Computed values

Formula  Symmetry  Theory  Remark  Result
monoclinic TaVS  #14  DFT-r2SCAN  -  average Ta Bader charge 0.64 e; average V Bader charge 0.88 e; average S Bader charge -1.51 e
tetragonal V5MoAl2  #115  DFT-r2SCAN  -  Weiss temperature θW 108 K
monoclinic Mg2Pd2Al3  #12  DFT-r2SCAN  -  interband contribution to ε2 at 3 eV 11; interband contribution to ε2 at 5 eV 4.9
trigonal RbBiSnBr6  #149  r²SCAN+rVV10  -  energy offset between the first and second valence bands 0.84 eV
trigonal CaNdInBr6  #163  DFT-HSE06  4f levels left out  calculated Eg (direct) 3.81 eV
BaCu6Ge2S8  Pbcm  r²SCAN shifted to the HSE06 gap  -  calculated absorption onset relative to the band gap 0.04 eV; optical absorption edge at 10 μm⁻¹ (direct transitions only) 2.78 eV; α at 589 nm (direct transitions only) 0.46 per μm; maximum theoretical PV efficiency for a 0.5-micrometer-thick absorber (direct absorption only) 19.4 %
cubic LiCu3TiS4  #215  MS2  -  volume per atom 18 A^3/atom
tetragonal Sc4TiNi5  #123  DFT-r2SCAN  -  compression modulus 125 GPa